* Sn2CTe6 (space group C222, orthorhombic): r²SCAN unit cell volume 788.1 Å³, number of atoms in the cell 18
* In3Ga4N3As4 (space group R3m): PBEsol unit cell volume (hexagonal axes, Z = 3) 820.2 Å³
* Sc3RhGaAl2SnGe (space group Pm, monoclinic): PBEsol unit cell volume 161.4 Å³, number of formula units Z 1, volume per atom 17.93 Å³
* MnIr5 (space group Cmmm): SevenNet-l3i5 (machine-learned potential) unit cell volume 169.6 Å³, number of formula units Z 2, volume per atom 14.14 Å³
* alpha-BIBO (space group C2, monoclinic): r²SCAN unit cell volume (Z = 2) 227.4 Å³
* PbCdZnSe3 (space group P3m1, trigonal): HSE06 unit cell volume (Z = 1) 179.9 Å³
* SnSiO4 (space group I-4, tetragonal): PET-OMAD-S (machine-learned potential) unit cell volume 213.6 Å³, number of atoms in the cell 12
* BaScP (space group P4/nmm, tetragonal): PBEsol unit cell volume (6 atoms) 182.4 Å³, volume per atom 30.40 Å³
* Au5Ni4 (space group C2/m, monoclinic): EAM (force field) unit cell volume 261.0 Å³, number of atoms in the cell 18
* LuAl3O6 (space group P21/c): r²SCAN unit cell volume (Z = 8) 759.2 Å³, volume per atom 9.490 Å³
* RbOs3O9 (space group P6/mmm, hexagonal): r²SCAN unit cell volume (13 atoms) 171.5 Å³
* ZnCdTe2 (space group P3m1, trigonal): bond-order (force field) unit cell volume 491.2 Å³, number of formula units Z 4
* TiRuRhZn (space group P4mm, tetragonal): PBEsol unit cell volume (Z = 1) 54.68 Å³
* Zr4FeCo (space group I422, tetragonal): MS2 unit cell volume (12 atoms) 219.4 Å³
* WPtNi (space group P4/nmm, tetragonal): PBEsol unit cell volume 82.44 Å³, number of atoms in the cell 6
* 21R-SiC (space group R3m): Tersoff (force field) unit cell volume (hexagonal axes) 434.9 Å³, number of atoms in the cell 42, volume per atom 10.36 Å³